Simulation summary

At the r²SCAN level, the (111) facet of MgTiIrAl in F-43m (outermost layer half a layer of Mg, subsurface Al, from the bulk band edges) shows a surface electron affinity (EA) of 2.3 eV. At the rMGGAC level, the (11-20) facet of Na2AgAuTe2 in P-6m2 (9.3-Å-thick slab) shows a surface electron affinity (EA) of 3.1 eV. At the r²SCAN level, the (11-20) facet of CsRbAuCl in R3m (14.4-Å-thick slab) shows a surface electron affinity (EA) of 1.6 eV. According to r2SCAN+rVV10, the (010) facet of As2S3O12 in P21/c (outermost layer O (out of AsO3), subsurface SO (out of SO4), O (out of SO3), AsO2 (out of AsO3), half a layer of As2O2, O (out of AsO3), SO, SO2 (out of SO3), 3 O (out of SO4), SO4, SO3, SO, AsO2 (out of AsO3) and As2O2, from the bulk band edges) has a surface electron affinity (EA) of 3.4 eV. At the HSE06 level, the (11-20) facet of BiGaTeO6 in P312 (outermost layer 2 O, subsurface O, from the bulk band edges) shows a surface electron affinity (EA) of 4.0 eV. At the HSE06 level, the (010) facet of Ag2TeS2Se in Cmc21 (12.6-Å-thick slab) shows a surface electron affinity (EA) of 4.0 eV. According to HISS+SOC, a freestanding sheet of WMoS2Se2 in P2/m (thickness of 2 layers) has a surface electron affinity (EA) of 3.5 eV. When Nb2O5 (phase not stated) is measured, the surface electron affinity is 4.25 eV (from conduction band minimum versus vacuum). At the PBEsol level, the (010) facet of R-niobium(V) oxide (5.7-Å-thick slab) shows a surface electron affinity (EA) of 3.9 eV. At the HSE06 level, the (110) facet of Ca2Ge3O8 in C2/m (outermost layer O, subsurface O and CaGe, from the bulk band edges) shows a surface electron affinity (EA) of 3.0 eV. At the r²SCAN level, the (110) facet of CuAsO4 in I41md (9.0-Å-thick slab) shows a surface electron affinity (EA) of 7.6 eV. At the r2SCAN+rVV10 level, the (001) facet of Rb4Fe2S5 in P-1 (outermost layer S, subsurface Rb, from the bulk band edges) shows a surface electron affinity (EA) of 2.5 eV. At the HSE12 level, a neutral Te vacancy (site 2 of 2) in a sheet of SiTe2 (24-atom cell) shows an electron affinity (EA) of 3.3 eV. At the HSE06 level, the (11-1) facet of UH8C14O6 in C2/m (outermost layer H (out of H2C2), subsurface O, H, C, HC2 (out of H2C2) and C, from the bulk band edges) shows a surface electron affinity (EA) of 4.4 eV. At the HSE06 level, the (100) facet of LiGe2N3 in Cmc21 (outermost layer N, subsurface Ge, from the bulk band edges) shows a surface electron affinity (EA) of 3.2 eV. According to HSE06, the (110) facet of C8H6Br2CdN4 in Cmcm (outermost layer 2 Br (out of CNBr2), subsurface Cd, from the bulk band edges) has a surface electron affinity (EA) of 5.3 eV. According to HSE06, the (103) surface of GeSb4S7 in P21/m (ending in S over S, half a plane of Ge2S2, Sb, Sb, S, Sb and S, from the bulk band edges) has a surface electron affinity (EA) of 4.2 eV. At the MS-B86bl level, a freestanding sheet of Zr2Se3Te in C2/m (thickness of 2 layers) shows a surface electron affinity (EA) of 4.9 eV. At the HSE06 level, the (110) facet of GdCu2O4 in C2/c (outermost layer half a layer of Cu, subsurface GdO, from the bulk band edges) shows a surface electron affinity (EA) of 4.3 eV. According to HSE06, the (101) facet of In3GaSb4 in I-42m (outermost layer In, subsurface Sb, from the bulk band edges) has a surface electron affinity (EA) of 4.4 eV. According to HSE06, the (010) surface of HgCdSe2 in Pmn21 (ending in HgSe over HgSe, from the bulk band edges) has a surface electron affinity (EA) of 5.3 eV. At the r2SCAN+rVV10 level, the (110) facet of C10H12Br4N2Pb in C2/m (outermost layer PbBr2, subsurface 2 H, from the bulk band edges) shows a surface electron affinity (EA) of 5.2 eV. According to HSE06, the (110) surface of Ba3VO5 in I4/mcm (ending in Ba over Ba2O2, from the bulk band edges) has a surface electron affinity (EA) of 2.2 eV. At the HSE06 level, the (001) facet of Ca4Sb2S in I-42d (outermost layer half a layer of S, subsurface 2 Ca, from the bulk band edges) shows a surface electron affinity (EA) of 2.0 eV. According to HSE06, the (20-1) facet of Ga4TiO8 in C2/m (outermost layer O, subsurface Ga, from the bulk band edges) has a surface electron affinity (EA) of 5.6 eV.